First-principles data

At the r2SCAN meta-GGA level, a (101)-oriented tetragonal Ta4Nb5In surface (space group P4/mmm, no. 123) (TaNb termination above TaNb and NbIn) shows an outward relaxation of surface Nb atoms relative to the slab center of -0.32 Å and an outward relaxation of surface Ta atoms relative to the slab center of -0.36 Å.
According to r2SCAN meta-GGA, a (101)-oriented tetragonal YMn2Si2 surface (space group I4/mmm, no. 139) (half a plane of Y termination above Mn) has an outward relaxation of surface Y atoms relative to the slab center of -0.18 Å.
According to r2SCAN meta-GGA, the (01-12) surface of GeSiO4 (space group P3121) (ending in O over O) has an outward relaxation of surface O atoms relative to the slab center of -0.95 Å.
At the r2SCAN meta-GGA level, the (100) surface of Ca2PO3N (space group Pnma) (ending in CaN over half a plane of O, P and Ca) shows an outward relaxation of surface Ca atoms relative to the slab center of 0.03 Å and an outward relaxation of surface N atoms relative to the slab center of -0.26 Å.
According to r2SCAN meta-GGA, the (10-1) face of monoclinic potassium heptafluoroprotactinate(V) (K2PaF7) (space group C2/c, no. 15) (F termination above K) has an outward relaxation of surface F atoms relative to the slab center of -0.10 Å.
At the r2SCAN meta-GGA level, a (111)-oriented cubic Sr6In2N surface (space group Fm-3m, no. 225) (Sr3In termination above N) shows an outward relaxation of surface Sr atoms relative to the slab center of -0.05 Å and an outward relaxation of surface In atoms relative to the slab center of -0.28 Å.
At the r2SCAN meta-GGA level, a (010)-oriented orthorhombic Ca2RuIrGe2 surface (space group Ibam, no. 72) (Ca termination above Ge) shows an outward relaxation of surface Ca atoms relative to the slab center of -0.03 Å.
At the r2SCAN meta-GGA level, the (100) surface of MnAl12 (space group Im-3) (ending in 4 Al over MnAl4) shows an outward relaxation of surface Al atoms relative to the slab center of -0.16 Å.
At the r2SCAN meta-GGA level, a (130)-oriented orthorhombic Cr3GeC surface (space group Cmcm, no. 63) (Ge termination above 3 Cr) shows an outward relaxation of surface Ge atoms relative to the slab center of 0.01 Å.